At the r2SCAN level, Y2CoNi3P4 in P-4m2 shows a site moments (Co) of 1.25 μB. According to r²SCAN+rVV10, (NF4)(BF4) in Pbcm has a field gradient Vzz (B) of 0.07 ×10²¹ V/m², a field gradient's asymmetry (B) of 0.19, a quadrupole coupling size (B) of 0.068 MHz, a highest NQR line (B) of 0.034 MHz, a field gradient Vzz (N) of 0.10 ×10²¹ V/m² and a field gradient's asymmetry (N) of 0.15.